Calculated properties

crystal	symmetry	functional	result
TiSnPtS6	R3	HSE06+D3	unit cell volume (hexagonal axes, Z = 3) 567.7 Å³
Ru3Ir2Ni2	R-3m, No. 166	MACE-MPA-0 (machine-learned potential)	unit cell volume (hexagonal axes) 281.5 Å³; number of atoms in the cell 21